Computed values

SrRu2Ge2 in I4/mmm was studied in PBEsol, where its unit-cell volume (Z = 2) equals 187.7 Å³.
clinopyroxene magnesium metagermanate in C2/c, no. 15 was studied in r2SCAN, where its unit cell volume (40 atoms) equals 434.8 Å³ and its volume per atom equals 10.87 Å³.
monoclinic PtI3 (platinum triiodide) in C2/c, no. 15 was studied in r²SCAN+rVV10, where its volume of the conventional unit cell (32 atoms) equals 1061 Å³.
Within vdW-DF, tetragonal SrMg3S4 in P4/mmm, no. 123 is found to have a cell volume V of 173.8 Å³ and a number of atoms in the cell of 8.
Within r2SCAN, BaIrPtO6 in P312 is found to have a volume of the unit cell of 138.7 Å³ and a number of formula units Z of 1.
Within PBEsol, trigonal VW7N8 in P3m1, no. 156 is found to have a unit cell volume (16 atoms) of 157.2 Å³ and a volume per atom of 9.825 Å³.
Within PET-OMat-S (machine-learned potential), trigonal LaAu2CuGa2 in P-3m1, no. 164 is found to have a cell volume of 119.9 Å³ and a number of formula units Z of 1.
Within r2SCAN, rhombohedral Y3ZrN4 in R-3m, no. 166 is found to have a unit cell volume (hexagonal axes, Z = 3) of 332.6 Å³.
orthorhombic Ca2PdO4 in Cmmm, no. 65 was studied in PBEsol, where its volume of the unit cell (14 atoms) equals 197.9 Å³.
Within r2SCAN, orthorhombic Sc3GeSe2 in Immm, no. 71 is found to have a unit-cell volume (12 atoms) of 247.8 Å³ and a volume per atom of 20.65 Å³.
Within r2SCAN, orthorhombic Y2ScPtC in Cmcm, no. 63 is found to have a conventional cell volume (20 atoms) of 403.8 Å³.
Within PBEsol, tetragonal Mn3Ru3In2C2 in P4mm, no. 99 is found to have a cell volume V (10 atoms) of 127.3 Å³.